Task: estimate the DFT-LDA result for wurtzite BP (space group P63mc).
Answer: conventional cell volume (Z = 2) 45.52 Å³ and volume per atom 11.38 Å³

Task: estimate the r2SCAN+rVV10 result for Cs3Rb3SeS2 (space group P-62m).
Answer: unit cell volume 337.9 Å³ and number of formula units Z 1

Task: estimate the r²SCAN result for ZnTiF6 (space group Fm-3m).
Answer: unit cell volume 466.6 Å³ and number of atoms in the cell 32

Q: What does r²SCAN give for ZrNb4 (space group C2/m)?
A: The unit cell volume (10 atoms) is 189.1 Å³.